crystal, space group, theory, remark, result
SrTm4C2O3, R-3m, r²SCAN, -, conventional cell volume (hexagonal axes) 444.9 Å³; number of formula units Z 3; volume per atom 14.83 Å³
rhombohedral SrCaS2, R-3m, PET-OMAD-S (machine-learned potential), -, "conventional cell volume (hexagonal axes, 12 atoms) 293.2 Å³"
half-Heusler LiCaP, -, GGA-PBEsol, -, conventional cell volume (Z = 4) 265.3 Å³
Ti6Pt2CN, R-3, r²SCAN, -, conventional cell volume (hexagonal axes) 416.7 Å³; number of formula units Z 3; volume per atom 13.89 Å³
orthorhombic NaKMg2BiSb, Aem2, r²SCAN, -, conventional cell volume 1472 Å³; number of formula units Z 8
monoclinic BaCaMn4As4, Pm, GGA-PBEsol, -, conventional cell volume 188.7 Å³; number of formula units Z 1
tetragonal CdPt5P, P4/mmm, DFT-LDA, -, conventional cell volume 106.3 Å³; number of atoms in the cell 7
orthorhombic ZrTi2NbSi8, Pmm2, MACE-MPA-0 (machine-learned potential), -, conventional cell volume 181.0 Å³; number of atoms in the cell 12; volume per atom 15.08 Å³
half-Heusler titanium nickel tin, -, PET-OMat-S (machine-learned potential), -, conventional cell volume (12 atoms) 210.2 Å³
orthorhombic Hf2SiGeO8, Pmmm, GGA-PBEsol, -, conventional cell volume 128.3 Å³; number of formula units Z 1; volume per atom 10.69 Å³
monoclinic Ni4PdAgIn6, P2/m, GGA-PBEsol, -, conventional cell volume 218.3 Å³; number of atoms in the cell 12
orthorhombic Au2Ag2Ga, Cmcm, r²SCAN, -, conventional cell volume 356.2 Å³; number of atoms in the cell 20
Cs2RbTlF4, P2/m, PET-MAD-S 1.6+D3(BJ) (machine-learned potential), -, conventional cell volume 192.1 Å³; number of atoms in the cell 8; volume per atom 24.02 Å³
tetragonal Tl2WBr6, I4/m, PET-OMAD-S (machine-learned potential), -, conventional cell volume (18 atoms) 524.1 Å³
CuZr2S4, Fd-3m, r2SCAN+rVV10, -, conventional cell volume 1114 Å³; number of formula units Z 8
orthorhombic Sr2MgSe3, Immm, AM05, -, conventional cell volume (12 atoms) 324.1 Å³; volume per atom 27.01 Å³
Ag2SiSe3, Cm, PET-OMat-S (machine-learned potential), -, conventional cell volume (12 atoms) 306.1 Å³
SrPdGa4, Cmcm, r²SCAN, -, conventional cell volume (24 atoms) 470.6 Å³; volume per atom 19.61 Å³
orthorhombic RbLi2Br3, Cmc2_1, r²SCAN, -, conventional cell volume (Z = 4) 751.9 Å³
trigonal In4Se3S, P3m1, DFT-LDA, -, conventional cell volume (8 atoms) 215.6 Å³
tetragonal MnGaSi, I4/mmm, r2SCANh, -, conventional cell volume 156.6 Å³; number of formula units Z 4
HgCo2S2, I4/mmm, GGA-PBE, -, conventional cell volume 227.0 Å³; number of formula units Z 2
Sc2SbSe, R-3m, MACE-MPA-0 (machine-learned potential), -, conventional cell volume (hexagonal axes) 275.7 Å³; number of formula units Z 3
CuGaAl2O5, Pmmm, r²SCAN, -, conventional cell volume 98.64 Å³; number of atoms in the cell 9
monoclinic Zn3S2Se, Cm, Stillinger-Weber (force field), -, conventional cell volume (Z = 4) 501.2 Å³
tetragonal ZrTiClF5, I4mm, r²SCAN, not the ground state, conventional cell volume 304.8 Å³; number of formula units Z 2
Cs6TeSF2, Fm-3m, SevenNet-0+D3(BJ) (machine-learned potential), -, conventional cell volume 1468 Å³; number of formula units Z 4; volume per atom 36.71 Å³
SrZrO3, Imma, rigid-ion Morse (force field), -, conventional cell volume (20 atoms) 282.0 Å³
LiHS, Ama2, DFT-LDA, -, conventional cell volume 171.5 Å³; number of formula units Z 4
tetragonal Mo3RhPt2, P4/mmm, WC, -, conventional cell volume (Z = 1) 88.89 Å³
hexagonal YHSe, P-6m2, r²SCAN, -, conventional cell volume (Z = 1) 50.04 Å³
Li2BaBiP, I4mm, r²SCAN, -, conventional cell volume (Z = 2) 244.1 Å³